Computed values

crystal; space group; theory; average volume per atom [Å³ per atom]
AlB2; P6/mmm, no. 191; r2SCAN; 8
NaPtS3U; Cmcm, no. 63; r2SCAN; 22
TaV2N; C2/m; HSE06; 12
Ca3NTe; Pm-3m, no. 221; r2SCAN; 23